| crystal | space group | functional | result |
|---|---|---|---|
| RhGeTe | P21/c | DFT (r2SCAN) | ⟨V_Bader⟩(Rh) 17.7 Å^3; ⟨V_Bader⟩(Ge) 16.9 Å^3; ⟨V_Bader⟩(Te) 25.7 Å^3 |
| SrMg2Hf2O7 | I4/mmm | DFT (r2SCAN) | ⟨V_Bader⟩(Sr) 17.6 Å^3; ⟨V_Bader⟩(Mg) 4.7 Å^3; ⟨V_Bader⟩(Hf) 9.6 Å^3; ⟨V_Bader⟩(O) 14.7 Å^3 |
| AuSO4 | P-1 | r²SCAN+rVV10 | ⟨V_Bader⟩(Au) 22.4 Å^3; ⟨V_Bader⟩(S) 3.7 Å^3; ⟨V_Bader⟩(O) 14.7 Å^3 |
| VCoNiIr | Pmmm | DFT (r2SCAN) | ⟨V_Bader⟩(V) 8.8 Å^3; ⟨V_Bader⟩(Co) 10.8 Å^3; ⟨V_Bader⟩(Ni) 11.1 Å^3; ⟨V_Bader⟩(Ir) 17.4 Å^3 |